Simulation summary

Within CCSD(T) embedded in RPA+, oxygen diffusion via vacancies in bixbyite In2O3 (q=+2) (remark: not checked against measurements) is found to have a 1NN hop barrier (d = 2.81 Å) of 0.87 eV. Within r²SCAN, Mo_{i} diffusion in ZnSe (q=+3, unpaired electrons: 3) is found to have a ΔE_m for 3D migration of 1.44 eV. Cl_{i} diffusion in rutile SnO2 (q=+1) was studied in r²SCAN (remark: this method missed its lab check), where its diffusion barrier along [0 0 1] equals 0.65 eV. Fe migration by the interstitial mechanism in SnO (tetragonal, charge +1, unpaired electrons: 3) was studied in RPA+ on r²SCAN's orbitals (remark: this method missed its lab check), where its migration barrier in the (0 0 1) plane equals 0.47 eV. P migration by the interstitial mechanism in CdTe (zinc-blende, charge -1) was studied in RPA+ on r²SCAN's orbitals (remark: In r2SCAN, at the highest saddle, a mostly filled level lies 0.28 eV above the host's conduction edge, so with that method's gap the defect may not hold this charge there; this method missed its lab check), where its ΔE_m for three-dimensional migration equals 0.58 eV. Fe_{i} diffusion in AlAs (q=0, unpaired electrons: 2) was studied in r²SCAN, where its ΔE_m for three-dimensional migration equals 0.70 eV. N migration by the vacancy mechanism in MgO (rock-salt, on O's site, paired with a vacancy of O, charge -1) was studied in RPA+ on r²SCAN's orbitals (remark: this method missed its lab check), where its ΔE_m for three-dimensional migration equals 5.36 eV. Within r²SCAN on a learned potential's paths, barium diffusion via vacancies in Ba4HfTi3O12 (I4mm) (ion charge: 2, path: the easiest) is found to have a migration energy ΔE_m of 4.67 eV.